Computed values

Q: What does r2SCAN give for the scandium germanide ScGe3 (space group Cmcm, orthorhombic)?
A: The unit cell volume is 295.5 Å³, the number of atoms in the cell is 16 and the volume per atom is 18.47 Å³.

Task: estimate the r2SCAN+rVV10 result for Y2CClF (space group P3m1).
Answer: unit cell volume 89.60 Å³ and number of formula units Z 1

Task: estimate the r2SCAN result for YNi2 (space group Fd-3m).
Answer: unit cell volume (Z = 8) 361.2 Å³

Task: estimate the GFN1-xTB (tight binding) result for In5P2As2Sb (space group Imm2, orthorhombic).
Answer: unit cell volume 571.8 Å³ and number of atoms in the cell 20

Q: What does r2SCAN+rVV10 give for AlSi2Bi (space group Pm, monoclinic)?
A: The unit cell volume is 1799 Å³ and the number of atoms in the cell is 80.

Q: What does r2SCAN+U give for cobalt dioxide (CoO2) (space group Pa-3, cubic)?
A: The unit cell volume is 95.64 Å³, the number of formula units Z is 4 and the volume per atom is 7.970 Å³.

Task: estimate the r2SCAN result for the lutetium cadmium fluoride LuCd2F7 (space group Aem2, orthorhombic).
Answer: unit cell volume (Z = 4) 493.2 Å³

Task: estimate the PBEsol result for the lanthanum lead oxide LaPbO (space group P4/nmm, tetragonal).
Answer: unit cell volume 141.0 Å³ and number of formula units Z 2